Q: What does BEEF-vdW give for orthorhombic CuPd4 in Fmmm, no. 69?
A: The unit cell volume is 302.1 Å³ and the number of atoms in the cell is 20.

Q: What does DFT-PBEsol give for rhombohedral Cl6HgSn in R-3, no. 148?
A: The unit-cell volume (hexagonal axes, Z = 3) is 600.9 Å³ and the volume per atom is 25.04 Å³.

Q: What does DFT-PBEsol give for KIn(TeO3)2 in Pnma?
A: The unit-cell volume (40 atoms) is 634.8 Å³ and the volume per atom is 15.87 Å³.

Task: estimate the HSE03 result for Mn2PtGe in P4/mmm.
Answer: cell volume V 62.70 Å³, number of atoms in the cell 4 and volume per atom 15.67 Å³

Task: estimate the MACE-MPA-0 (machine-learned potential) result for tetragonal As4MgSn2Zn in I-4, no. 82.
Answer: cell volume 437.5 Å³ and number of atoms in the cell 16

Q: What does MACE-MPA-0 (machine-learned potential) give for monoclinic HfPb4S12Zr3 in Pm, no. 6?
A: The volume of the unit cell (20 atoms) is 493.6 Å³.

Q: What does SevenNet-0 (machine-learned potential) give for monoclinic LaN2 in C2/c, no. 15?
A: The volume of the unit cell (Z = 4) is 176.1 Å³ and the volume per atom is 14.67 Å³.

Task: estimate the DFT-PBEsol result for rhombohedral lanthanum aluminate in R-3c, no. 167.
Answer: volume of the conventional unit cell (hexagonal axes) 323.7 Å³ and number of atoms in the cell 30